When fluorite-type CoSi2 (space group Fm-3m) is calculated with PBE, the unit cell volume is 153.8 Å³, the number of formula units Z is 4 and the volume per atom is 12.82 Å³.
We ran PET-OMAD-S (machine-learned potential) on Cd2Hg3S3Se2 (space group Imm2) and found that its conventional cell volume is 528.2 Å³ and its number of formula units Z is 2.
We ran MS-B86bl on PbSnTeSe (space group Pmm2) and found that its unit cell volume is 252.1 Å³ and its number of formula units Z is 2.
When Ga7Se10 (space group R32) is calculated with r2SCAN+rVV10, the unit-cell volume (hexagonal axes, Z = 6) is 2556 Å³.
When Na2ScFeO4 (space group P2/m) is calculated with MACE-MPA-0 (machine-learned potential), the unit cell volume (Z = 1) is 92.26 Å³.
When ZrCuGe2 (space group P4/nmm) is calculated with r2SCAN+rVV10, the unit cell volume is 130.6 Å³, the number of formula units Z is 2 and the volume per atom is 16.32 Å³.
When La6Mg23 (space group Fm-3m) is calculated with r2SCAN, the volume of the unit cell is 3100 Å³, the number of atoms in the cell is 116 and the volume per atom is 26.72 Å³.
We ran PBEsol on Cs2KScI6 (space group Fm-3m) and found that its volume of the conventional unit cell (Z = 4) is 1838 Å³.
When WGa3 (space group Pmm2) is calculated with r2SCAN+D3(BJ)-ATM, the volume of the unit cell is 61.09 Å³ and the number of atoms in the cell is 4.
When NiZnSn2O6 (space group R3) is calculated with PBEsol, the unit-cell volume (hexagonal axes) is 335.8 Å³ and the number of formula units Z is 3.
We ran HSE06 on Ba4Sn2SeS7 (space group P1) and found that its cell volume V (14 atoms) is 434.0 Å³.
We ran PBE on InN (space group F-43m) and found that its unit cell volume is 128.7 Å³, its number of formula units Z is 4 and its volume per atom is 16.09 Å³.